First-principles data

Mg₅SSe₂Te₂ (space group Cm, #8) by PBEsol+D3 -> calculated E_gap 1.7 eV